DFT results

At the DFT-HSE06 level, Cu2CdO4 (I41/a, #88) shows a unit-cell volume of 301.8 Å³ and a number of formula units Z of 4.
According to DFT-r2SCAN, TiSnF6 (P-43m, #215) has a cell volume V of 643.5 Å³ and a number of formula units Z of 4.
According to PET-OMat-S (machine-learned potential), Rh3NiB2 (C2/m, #12) has a unit cell volume (Z = 4) of 274.9 Å³.
At the DFT-HSE06 level, RuWO4 (I41md, #109) shows a cell volume of 260.1 Å³, a number of formula units Z of 4 and a volume per atom of 10.84 Å³.
According to DFT-PBE, Fe3Co4Ni2Ga3 (P-3m1) has a unit cell volume of 142.1 Å³ and a number of atoms in the cell of 12.
According to r2SCAN+rVV10, TlInCl2 (P4mm, #99) has a volume of the conventional unit cell (Z = 1) of 118.4 Å³.
According to PET-OMat-S (machine-learned potential), Pb2TeS (R-3m, #166) has a unit-cell volume (hexagonal axes, 12 atoms) of 372.2 Å³ and a volume per atom of 31.02 Å³.
At the PBE+U level, Rb2K2Ni2O5 (P21/c, #14) shows a volume of the unit cell of 399.7 Å³, a number of atoms in the cell of 22 and a volume per atom of 18.17 Å³.
According to DFT-r2SCAN, ZrTi4Co5 (P4/mmm) has a unit cell volume (10 atoms) of 139.4 Å³ and a volume per atom of 13.94 Å³.
At the DFT-PBEsol level, PbSnSeTe (R3m) shows a volume of the unit cell (hexagonal axes) of 356.4 Å³ and a number of atoms in the cell of 12.
According to DFT-r2SCAN, Zr2CAl MAX phase (P63/mmc, #194) has a cell volume of 139.2 Å³ and a number of atoms in the cell of 8.
At the DFT-PBEsol level, GaBNP (P3m1, #156) shows a conventional cell volume (Z = 1) of 46.82 Å³ and a volume per atom of 11.71 Å³.
At the DFT-r2SCAN level, NaLi2WO4 (I-42m, #121) shows a cell volume of 187.3 Å³ and a number of formula units Z of 2.
At the r2SCAN+rVV10 level, RbK2Te3 (Cmcm) shows a volume of the conventional unit cell (24 atoms) of 1036 Å³ and a volume per atom of 43.18 Å³.
At the DFT-r2SCAN level, Ga4Al2Sn (P-1) shows a conventional cell volume (Z = 1) of 132.1 Å³.
At the DFT-r2SCAN level, Ba2Cd3Bi4 (Cmce, #64) shows a volume of the unit cell of 1161 Å³ and a number of formula units Z of 4.